Calculated properties

GeKO in I4/mmm | r2SCAN | cell volume V: 271.0 Å³ | number of atoms in the cell: 12
As₃In₄N in Cmmm | LDA | cell volume V (Z = 2): 315.3 Å³
Cu₂GaPdZr₈ in P422 | PET-OMat-S (machine-learned potential) | cell volume V (12 atoms): 236.7 Å³
BeF₄Li₂ in Cmcm | r2SCAN | cell volume V: 253.7 Å³ | number of formula units Z: 4
Cs₂H₄Pt in I4/mmm | MS2 | cell volume V (Z = 2): 337.6 Å³
HfInNb₂ in P4/mmm | r2SCAN | cell volume V (4 atoms): 78.28 Å³ | volume per atom: 19.57 Å³
ZrNbSn2Se8 in Pm | rev-vdW-DF2 | cell volume V: 308.2 Å³ | number of atoms in the cell: 12 | volume per atom: 25.68 Å³
GeSn in Fmmm | LDA | cell volume V: 355.3 Å³ | number of atoms in the cell: 16 | volume per atom: 22.21 Å³
MoPtTe4 in P-6m2 | rVV10 | cell volume V: 162.0 Å³ | number of atoms in the cell: 6
Hf₂LiO₆Ti in I4/m | SevenNet-0 (machine-learned potential) | cell volume V (20 atoms): 209.4 Å³
orthorhombic OsB2 in Pmmn | r2SCAN | cell volume V (6 atoms): 54.90 Å³ | volume per atom: 9.150 Å³
AsPd₈Zn₂ in Immm | PET-OMat-S (machine-learned potential) | cell volume V (Z = 2): 342.2 Å³
BaPdIn2 in Cmcm | r2SCAN | cell volume V (16 atoms): 437.1 Å³ | volume per atom: 27.32 Å³
Au₅Sn in R32 | r2SCAN+SOC | cell volume V (hexagonal axes, Z = 3): 327.8 Å³ | volume per atom: 18.21 Å³
anatase TiO2 in I41/amd | PET-OMAD-S (machine-learned potential) | cell volume V (Z = 4): 135.5 Å³
CN₂Ta₂W in P6̄m2 | r2SCAN | cell volume V: 64.68 Å³ | number of atoms in the cell: 6